| compound | space group | theory | remark | result |
|---|---|---|---|---|
| K2Cu2(SeO3)3 | #14 | r2SCAN+U | - | magnetic moment 0.00 μB/formula unit |
| Nb2MnFe2Al | #63 | HSE06 | another spin order may be lower | M_tot 7.51 μB per formula unit |
| Co6Pd | #12 | WC | another spin order may be lower | net moment per formula unit 10.35 μB |
| SbF3 | Pm-3m | r2SCAN | - | magnetic moment 0.00 μB per formula unit |
| B20 manganese silicide | - | r2SCAN | - | net magnetic moment 1.97 μB per formula unit |
| KFeSe2 | #15 | LDA | - | magnetic moment 0.00 μB per formula unit |
| BaFeSi2O6 | I4/m | r2SCAN+U | - | net moment 0.00 μB/formula unit |
| Y3Fe2In | #123 | HSE06 | doubtful: it relaxed to a cell whose proportions differ from the given one's by over 8%; another spin order may be lower | total magnetic moment 5.65 μB/formula unit |
| CoZnCr4O8 | #216 | mBJ | other calculations of this phase find no net moment | net moment per formula unit 15.00 μB |
| BaLa2MnO6 | Cm | r2SCAN+U | the magnetic order is undecided | total magnetic moment per formula unit 3.0 μB |
| Li2SO4·H2O | #4 | PBE | - | total magnetic moment per formula unit 0.00 μ_B |
| BaIr2Al2 | #129 | r2SCAN | - | magnetic moment per formula unit 0.00 μB |